time-dependent r2SCAN run on Ba2GaAl3S8 (Pm) finished: main peak of electron energy loss by TDDFT = 20.5 eV